Calculated properties

La6Ge2C (P21/c) was studied in DFT-r2SCAN, where its electrons per atom (filled shells, La 5d) equals 2.0, its band centre from the Fermi level (filled shells, La 5d) equals -1.59 eV, its electrons per atom (filled shells, La 4f) equals 0.1, its band centre from the Fermi level (filled shells, La 4f) equals -1.31 eV, its electrons per atom (filled shells, Ge 4s) equals 1.4 and its band centre from the Fermi level (filled shells, Ge 4s) equals -7.84 eV.
Ta10Ge6C (P-31m) was studied in DFT-r2SCAN, where its electrons per atom (filled shells, Ta 5d) equals 4.1, its band centre from the Fermi level (filled shells, Ta 5d) equals -3.20 eV, its electrons per atom (filled shells, Ge 4s) equals 1.2, its band centre from the Fermi level (filled shells, Ge 4s) equals -10.34 eV, its electrons per atom (filled shells, Ge 4p) equals 2.9 and its band centre from the Fermi level (filled shells, Ge 4p) equals -4.50 eV.
Within DFT-r2SCAN, BaMgAu4Sn2 intermetallic (R-3m) is found to have an electrons per atom (filled shells, Sn 5p) of 3.2 and a band centre from the Fermi level (filled shells, Sn 5p) of -3.26 eV.
Au2AgSn intermetallic (Pmmn) was studied in DFT-r2SCAN, where its electrons per atom (filled shells, Sn 5p) equals 2.9 and its band centre from the Fermi level (filled shells, Sn 5p) equals -3.95 eV.
Within DFT-r2SCAN, La5Au2Ga intermetallic (I4/mcm) is found to have an electrons per atom (filled shells, Ga 4s) of 1.2, a band centre from the Fermi level (filled shells, Ga 4s) of -5.73 eV, an electrons per atom (filled shells, Ga 4p) of 2.2 and a band centre from the Fermi level (filled shells, Ga 4p) of -1.18 eV.
Within r2SCAN+rVV10, C11H8Cl2N2OS (P-1) is found to have an electrons per atom (filled shells, N 2p) of 3.6, a band centre from the valence band top (filled shells, N 2p) of -5.01 eV, an electrons per atom (filled shells, S 3p) of 3.7, a band centre from the valence band top (filled shells, S 3p) of -3.44 eV, an electrons per atom (filled shells, Cl 3p) of 5.1 and a band centre from the valence band top (filled shells, Cl 3p) of -3.31 eV.
C12H10Cu3I3N6 (P-1) was studied in r2SCAN+rVV10, where its electrons per atom (filled shells, H 1s) equals 0.6, its band centre from the valence band top (filled shells, H 1s) equals -7.39 eV, its electrons per atom (filled shells, I 5p) equals 5.5 and its band centre from the valence band top (filled shells, I 5p) equals -2.64 eV.
Within DFT-r2SCAN, SrPd4Sn6 intermetallic (I-42m) is found to have an electrons per atom (filled shells, Pd 4d) of 9.4, a band centre from the Fermi level (filled shells, Pd 4d) of -3.75 eV, an electrons per atom (filled shells, Sn 5s) of 1.5, a band centre from the Fermi level (filled shells, Sn 5s) of -7.49 eV, an electrons per atom (filled shells, Sn 5p) of 2.6 and a band centre from the Fermi level (filled shells, Sn 5p) of -3.18 eV.
BaSrCu3CmO7 (Pmm2) was studied in r2SCAN+U, where its electrons per atom (filled shells, Cm 5f) equals 7.0, its band centre from the Fermi level (filled shells, Cm 5f) equals -1.60 eV, its electrons per atom (filled shells, O 2p) equals 5.1 and its band centre from the Fermi level (filled shells, O 2p) equals -2.73 eV.
Within DFT-r2SCAN, the hafnium zirconium iron telluride Hf3Zr3FeTe2 (P-62m) is found to have an electrons per atom (filled shells, Hf 5d) of 3.1, a band centre from the Fermi level (filled shells, Hf 5d) of -1.93 eV, an electrons per atom (filled shells, Zr 4d) of 3.3, a band centre from the Fermi level (filled shells, Zr 4d) of -2.10 eV, an electrons per atom (filled shells, Fe 3d) of 6.8 and a band centre from the Fermi level (filled shells, Fe 3d) of -2.18 eV.
Within DFT-r2SCAN, RhCu6 (R-3m) is found to have an electrons per atom (filled shells, Rh 4d) of 8.7, a band centre from the Fermi level (filled shells, Rh 4d) of -2.26 eV, an electrons per atom (filled shells, Cu 3d) of 9.8 and a band centre from the Fermi level (filled shells, Cu 3d) of -2.80 eV.
La4C2Br5 (Immm) was studied in r2SCAN+rVV10, where its electrons per atom (filled shells, Br 4p) equals 5.3 and its band centre from the Fermi level (filled shells, Br 4p) equals -5.22 eV.